When cubic BaYB12 (Fm-3m, no. 225) is calculated with r²SCAN, the intraband plasma frequency is 4.04 eV, the Fermi-surface rms average of vF is 9.42 ×10⁵ m/s and the product of resistivity and mean free path is 28.7 ×10⁻¹⁶ Ω m².
We ran r²SCAN on orthorhombic HfCu2Zn2 (Pmmn, no. 59) and found that its intraband plasma frequency is 4.91 eV, its Fermi-surface rms average of vF is 5.75 ×10⁵ m/s, its product of resistivity and mean free path is 12.5 ×10⁻¹⁶ Ω m², its smallest intraband plasma frequency is 3.37 eV, its maximum plasma frequency is 6.13 eV and its best-axis ρλ is 8.41 ×10⁻¹⁶ Ω m².
When monoclinic La2YZrAs4 (P2/m, no. 10) is calculated with r2SCAN+rVV10, the intraband plasma frequency is 3.59 eV, the Fermi-surface rms average of vF is 7.13 ×10⁵ m/s, the product of resistivity and mean free path is 27.4 ×10⁻¹⁶ Ω m², the smallest intraband plasma frequency is 3.50 eV, the maximum plasma frequency is 3.69 eV and the best-axis ρλ is 26.2 ×10⁻¹⁶ Ω m².
We ran r²SCAN on monoclinic Y2Si (C2/m, no. 12) and found that its intraband plasma frequency is 1.01 eV, its Fermi-surface rms average of vF is 1.87 ×10⁵ m/s, its product of resistivity and mean free path is 102 ×10⁻¹⁶ Ω m², its smallest intraband plasma frequency is 0.95 eV, its maximum plasma frequency is 1.08 eV and its best-axis ρλ is 89.3 ×10⁻¹⁶ Ω m².
We ran r²SCAN on In5Sn4Bi2 (C2/m) and found that its intraband plasma frequency is 6.34 eV, its Fermi-surface rms average of vF is 9.68 ×10⁵ m/s, its product of resistivity and mean free path is 12.8 ×10⁻¹⁶ Ω m², its smallest intraband plasma frequency is 5.27 eV, its maximum plasma frequency is 7.31 eV and its best-axis ρλ is 10.1 ×10⁻¹⁶ Ω m².
When tetragonal FePd4CuGa2 (P4/mmm, no. 123) is calculated with r²SCAN, the intraband plasma frequency is 4.55 eV, the Fermi-surface rms average of vF is 5.10 ×10⁵ m/s, the product of resistivity and mean free path is 13.9 ×10⁻¹⁶ Ω m², the smallest intraband plasma frequency is 2.83 eV, the maximum plasma frequency is 5.20 eV and the best-axis ρλ is 10.8 ×10⁻¹⁶ Ω m².
When orthorhombic Ca5LaAg6 (Cmmm, no. 65) is calculated with r²SCAN, the intraband plasma frequency is 4.15 eV, the Fermi-surface rms average of vF is 4.77 ×10⁵ m/s, the product of resistivity and mean free path is 14.8 ×10⁻¹⁶ Ω m², the smallest intraband plasma frequency is 3.92 eV, the maximum plasma frequency is 4.40 eV and the best-axis ρλ is 12.9 ×10⁻¹⁶ Ω m².
We ran r²SCAN on orthorhombic Yb2OsB6 (Pbam, no. 55) and found that its intraband plasma frequency is 0.89 eV, its Fermi-surface rms average of vF is 0.58 ×10⁵ m/s, its product of resistivity and mean free path is 46.6 ×10⁻¹⁶ Ω m², its smallest intraband plasma frequency is 0.47 eV, its maximum plasma frequency is 1.34 eV and its best-axis ρλ is 20.7 ×10⁻¹⁶ Ω m².
We ran r2SCAN+rVV10 on La5Al2Se2 (Cmce) and found that its intraband plasma frequency is 1.91 eV, its Fermi-surface rms average of vF is 2.10 ×10⁵ m/s, its product of resistivity and mean free path is 30.5 ×10⁻¹⁶ Ω m², its smallest intraband plasma frequency is 1.84 eV, its maximum plasma frequency is 1.95 eV and its best-axis ρλ is 30.1 ×10⁻¹⁶ Ω m².
When orthorhombic Ag2MnSbSe4 (Pmn21, no. 31) is calculated with r2SCAN+rVV10, the intraband plasma frequency is 0.74 eV, the Fermi-surface rms average of vF is 1.91 ×10⁵ m/s, the product of resistivity and mean free path is 190 ×10⁻¹⁶ Ω m², the smallest intraband plasma frequency is 0.39 eV, the maximum plasma frequency is 1.14 eV and the best-axis ρλ is 88.5 ×10⁻¹⁶ Ω m².
When monoclinic Sr2Cu4Zn5 (C2/m, no. 12) is calculated with r²SCAN, the intraband plasma frequency is 4.06 eV, the Fermi-surface rms average of vF is 5.43 ×10⁵ m/s, the product of resistivity and mean free path is 17.2 ×10⁻¹⁶ Ω m², the smallest intraband plasma frequency is 3.43 eV, the maximum plasma frequency is 4.37 eV and the best-axis ρλ is 14.8 ×10⁻¹⁶ Ω m².
When tetragonal CaLaBi6 (P4/mmm, no. 123) is calculated with r2SCAN+rVV10, the intraband plasma frequency is 6.06 eV, the Fermi-surface rms average of vF is 9.17 ×10⁵ m/s, the product of resistivity and mean free path is 13.3 ×10⁻¹⁶ Ω m², the smallest intraband plasma frequency is 6.05 eV, the maximum plasma frequency is 6.06 eV and the best-axis ρλ is 13.2 ×10⁻¹⁶ Ω m².
When tetragonal YCu2Sb2O4S2 (I4/mmm, no. 139) is calculated with r2SCAN+rVV10, the intraband plasma frequency is 1.84 eV, the Fermi-surface rms average of vF is 2.92 ×10⁵ m/s, the product of resistivity and mean free path is 45.2 ×10⁻¹⁶ Ω m², the smallest intraband plasma frequency is 0.52 eV, the maximum plasma frequency is 2.22 eV and the best-axis ρλ is 31.6 ×10⁻¹⁶ Ω m².
We ran r²SCAN on orthorhombic MoFe14Si (Cmmm, no. 65) and found that its intraband plasma frequency is 3.43 eV, its Fermi-surface rms average of vF is 2.99 ×10⁵ m/s, its product of resistivity and mean free path is 14.4 ×10⁻¹⁶ Ω m², its smallest intraband plasma frequency is 2.54 eV, its maximum plasma frequency is 3.89 eV and its best-axis ρλ is 11.9 ×10⁻¹⁶ Ω m².
When orthorhombic ZrNbMo (Imma, no. 74) is calculated with r²SCAN, the intraband plasma frequency is 4.51 eV, the Fermi-surface rms average of vF is 4.01 ×10⁵ m/s, the product of resistivity and mean free path is 10.8 ×10⁻¹⁶ Ω m², the smallest intraband plasma frequency is 4.21 eV, the maximum plasma frequency is 4.99 eV and the best-axis ρλ is 9.36 ×10⁻¹⁶ Ω m².
We ran r²SCAN on orthorhombic Li2Nd2Si3 (Cmcm, no. 63) and found that its intraband plasma frequency is 1.81 eV, its Fermi-surface rms average of vF is 4.32 ×10⁵ m/s, its product of resistivity and mean free path is 70.6 ×10⁻¹⁶ Ω m², its smallest intraband plasma frequency is 1.42 eV, its maximum plasma frequency is 2.01 eV and its best-axis ρλ is 55.7 ×10⁻¹⁶ Ω m².
When Ba3Ca (P2/m) is calculated with r²SCAN, the intraband plasma frequency is 1.79 eV, the Fermi-surface rms average of vF is 2.60 ×10⁵ m/s, the smallest intraband plasma frequency is 1.58 eV and the maximum plasma frequency is 2.05 eV.
We ran r²SCAN on orthorhombic Pt5Zn2Sn (Pbam, no. 55) and found that its intraband plasma frequency is 2.88 eV, its Fermi-surface rms average of vF is 5.45 ×10⁵ m/s, its product of resistivity and mean free path is 34.3 ×10⁻¹⁶ Ω m², its smallest intraband plasma frequency is 2.68 eV, its maximum plasma frequency is 3.17 eV and its best-axis ρλ is 28.8 ×10⁻¹⁶ Ω m².
We ran r²SCAN on tetragonal Ti5Ga2Ge (I4/mcm, no. 140) and found that its intraband plasma frequency is 2.45 eV, its Fermi-surface rms average of vF is 2.49 ×10⁵ m/s, its product of resistivity and mean free path is 22.0 ×10⁻¹⁶ Ω m², its smallest intraband plasma frequency is 2.21 eV, its maximum plasma frequency is 2.56 eV and its best-axis ρλ is 20.0 ×10⁻¹⁶ Ω m².
When Ir2In9 (P21/c) is calculated with r²SCAN, the intraband plasma frequency is 2.99 eV, the Fermi-surface rms average of vF is 5.29 ×10⁵ m/s, the product of resistivity and mean free path is 31.9 ×10⁻¹⁶ Ω m², the smallest intraband plasma frequency is 2.33 eV, the maximum plasma frequency is 3.48 eV and the best-axis ρλ is 25.5 ×10⁻¹⁶ Ω m².
We ran r²SCAN on orthorhombic Ca3MgIn2 (Cmmm, no. 65) and found that its intraband plasma frequency is 5.27 eV, its Fermi-surface rms average of vF is 7.63 ×10⁵ m/s, its product of resistivity and mean free path is 13.9 ×10⁻¹⁶ Ω m², its smallest intraband plasma frequency is 5.24 eV, its maximum plasma frequency is 5.35 eV and its best-axis ρλ is 13.6 ×10⁻¹⁶ Ω m².
We ran r²SCAN on Sc2Mg (I4/mmm) and found that its intraband plasma frequency is 3.35 eV, its Fermi-surface rms average of vF is 4.41 ×10⁵ m/s, its product of resistivity and mean free path is 20.2 ×10⁻¹⁶ Ω m², its smallest intraband plasma frequency is 2.67 eV, its maximum plasma frequency is 3.65 eV and its best-axis ρλ is 17.7 ×10⁻¹⁶ Ω m².
We ran r²SCAN on tetragonal Ni7InP2 (I4/mmm, no. 139) and found that its intraband plasma frequency is 4.07 eV, its Fermi-surface rms average of vF is 3.59 ×10⁵ m/s, its product of resistivity and mean free path is 13.0 ×10⁻¹⁶ Ω m², its smallest intraband plasma frequency is 4.00 eV, its maximum plasma frequency is 4.10 eV and its best-axis ρλ is 12.1 ×10⁻¹⁶ Ω m².
We ran r²SCAN on monoclinic Ag8Ga2Al3 (C2/m, no. 12) and found that its intraband plasma frequency is 4.67 eV, its Fermi-surface rms average of vF is 7.69 ×10⁵ m/s, its product of resistivity and mean free path is 18.9 ×10⁻¹⁶ Ω m², its smallest intraband plasma frequency is 4.44 eV, its maximum plasma frequency is 5.04 eV and its best-axis ρλ is 16.8 ×10⁻¹⁶ Ω m².
When Y3Pd3Ga8 (C2/m) is calculated with r²SCAN, the intraband plasma frequency is 3.30 eV, the Fermi-surface rms average of vF is 4.94 ×10⁵ m/s, the product of resistivity and mean free path is 24.1 ×10⁻¹⁶ Ω m², the smallest intraband plasma frequency is 2.51 eV, the maximum plasma frequency is 4.27 eV and the best-axis ρλ is 14.9 ×10⁻¹⁶ Ω m².
We ran r²SCAN on tetragonal Pd2InO4 (I41/a, no. 88) and found that its intraband plasma frequency is 3.10 eV, its Fermi-surface rms average of vF is 5.05 ×10⁵ m/s, its product of resistivity and mean free path is 27.4 ×10⁻¹⁶ Ω m², its smallest intraband plasma frequency is 0.43 eV, its maximum plasma frequency is 3.79 eV and its best-axis ρλ is 18.6 ×10⁻¹⁶ Ω m².
When monoclinic HfTi3Bi (C2/m, no. 12) is calculated with r²SCAN, the intraband plasma frequency is 1.89 eV, the Fermi-surface rms average of vF is 2.39 ×10⁵ m/s, the product of resistivity and mean free path is 35.6 ×10⁻¹⁶ Ω m², the smallest intraband plasma frequency is 1.29 eV, the maximum plasma frequency is 2.29 eV and the best-axis ρλ is 23.7 ×10⁻¹⁶ Ω m².
When tetragonal Hf3CoNi2 (P4/mmm, no. 123) is calculated with r²SCAN, the intraband plasma frequency is 4.74 eV, the Fermi-surface rms average of vF is 4.66 ×10⁵ m/s, the product of resistivity and mean free path is 10.6 ×10⁻¹⁶ Ω m², the smallest intraband plasma frequency is 3.77 eV, the maximum plasma frequency is 5.16 eV and the best-axis ρλ is 9.09 ×10⁻¹⁶ Ω m².
We ran r²SCAN on tetragonal ZrFeNiSi2 (I-4m2, no. 119) and found that its intraband plasma frequency is 3.60 eV, its Fermi-surface rms average of vF is 3.87 ×10⁵ m/s, its product of resistivity and mean free path is 15.6 ×10⁻¹⁶ Ω m², its smallest intraband plasma frequency is 3.07 eV, its maximum plasma frequency is 4.47 eV and its best-axis ρλ is 10.8 ×10⁻¹⁶ Ω m².
When rhombohedral VCo2Ni (R-3m, no. 166) is calculated with r²SCAN, the intraband plasma frequency is 2.64 eV, the Fermi-surface rms average of vF is 2.13 ×10⁵ m/s, the product of resistivity and mean free path is 19.1 ×10⁻¹⁶ Ω m², the smallest intraband plasma frequency is 2.59 eV, the maximum plasma frequency is 2.66 eV and the best-axis ρλ is 18.4 ×10⁻¹⁶ Ω m².
We ran r²SCAN on YCoIn4Ga (P4/mmm) and found that its intraband plasma frequency is 4.52 eV, its Fermi-surface rms average of vF is 7.24 ×10⁵ m/s, its product of resistivity and mean free path is 18.3 ×10⁻¹⁶ Ω m², its smallest intraband plasma frequency is 3.58 eV, its maximum plasma frequency is 4.93 eV and its best-axis ρλ is 15.7 ×10⁻¹⁶ Ω m².
When Sr2Pd3Ga2 (C2/m) is calculated with r²SCAN, the intraband plasma frequency is 4.16 eV, the Fermi-surface rms average of vF is 5.67 ×10⁵ m/s, the product of resistivity and mean free path is 17.5 ×10⁻¹⁶ Ω m², the smallest intraband plasma frequency is 2.54 eV, the maximum plasma frequency is 4.99 eV and the best-axis ρλ is 13.5 ×10⁻¹⁶ Ω m².